- Cu2Sn3Pb (space group #224): LDA volume of the unit cell (Z = 2) 262.4 Å³
- MoW2N3 (space group R32): HSE12s cell volume (hexagonal axes, Z = 3) 178.0 Å³